Computed values

## NdHoZr2O7 (Imma)
DFT-HSE06 results
remark: 4f levels left out
calculated lowest direct bandgap: 4.67 eV
calculated band gap with SOC: 4.63 eV